## W3Mo in P4/mmm
DFT-r2SCAN results
percent change of axes for 1 percent of volume (a): 0.33
percent change of axes for 1 percent of volume (c): 0.33